Computed values

crystal & space group & system & method & result \\
\hline
NaMgAs & P4/nmm, No. 129 & conduction electrons & r2SCAN+SOC & maximum PF/τ at 300 K 7.1 ×10¹⁰ W/(m K² s); maximum PF/τ at 600 K 24 ×10¹⁰ W/(m K² s); maximum PF/τ at 900 K 47 ×10¹⁰ W/(m K² s) \\
Ca3TeSe2 & P-3m1 & holes & HSE06+SOC & maximum PF/τ at 300 K 3.4 ×10¹⁰ W/(m K² s); maximum PF/τ at 600 K 7.9 ×10¹⁰ W/(m K² s); maximum PF/τ at 900 K 13 ×10¹⁰ W/(m K² s) \\
CaSc$_{2}$S$_{4}$ & Pnma, No. 62 & conduction electrons & HSE06+SOC & peak thermoelectric power factor per relaxation time at 600 K for a thermopower magnitude of 100 μV/K or more 12 ×10¹⁰ W/(m K² s); peak thermoelectric power factor per relaxation time at 900 K for a thermopower magnitude of 100 μV/K or more 26 ×10¹⁰ W/(m K² s) \\
Ag2MoO4 & Fd-3m & holes & r2SCAN+SOC & maximum PF/τ at 300 K 12 ×10¹⁰ W/(m K² s); maximum PF/τ at 600 K 21 ×10¹⁰ W/(m K² s); maximum PF/τ at 900 K 22 ×10¹⁰ W/(m K² s) \\
NH$_{4}$Al(CO$_{3}$)(OH)$_{2}$ & Pnma, No. 62 & conduction electrons & r2SCAN+SOC & maximum PF/τ at 600 K 10 ×10¹⁰ W/(m K² s); maximum PF/τ at 900 K 17 ×10¹⁰ W/(m K² s) \\
sulvanite Cu$_{3}$NbS$_{4}$ & - & positive charge carriers (holes) & r2SCAN+SOC & maximum PF/τ at 300 K 14 ×10¹⁰ W/(m K² s); maximum PF/τ at 600 K 37 ×10¹⁰ W/(m K² s); maximum PF/τ at 900 K 52 ×10¹⁰ W/(m K² s) \\
GaGeS & R$\bar{3}$m, No. 166 & positive charge carriers (holes) & HSE06+SOC & maximum PF/τ at 300 K 4.5 ×10¹⁰ W/(m K² s); maximum PF/τ at 600 K 13 ×10¹⁰ W/(m K² s); maximum PF/τ at 900 K 23 ×10¹⁰ W/(m K² s) \\
Sr$_{3}$SnTe$_{4}$ & P4/mmm, No. 123 & conduction electrons & HSE06+SOC & maximum PF/τ at 300 K 15 ×10¹⁰ W/(m K² s); maximum PF/τ at 600 K 47 ×10¹⁰ W/(m K² s); maximum PF/τ at 900 K 83 ×10¹⁰ W/(m K² s) \\